According to DFT-HSE06, the complex formed by B at the Si position and an interstitial F atom in quartz (silicon dioxide) (P3$_{2}$21) (remark: B_Si–F_i(-2) is lower with its parts further apart; B_Si–F_i can rearrange into a lower defect; shallow levels aren't counted) has a most negative thermodynamically stable charge state of -2 e.
At the DFT-HSE06 level, Si on Hf's site next to Ta on Hf's site in HfZrO4 (Pc) (an ordered alloy) (remark: some electrons of Si_Hf–Ta_Hf(-4) may be the host's own; Si_Hf–Ta_Hf(-4) may not be converged; shallow levels aren't counted) shows a most negative thermodynamically stable charge state of -4 e.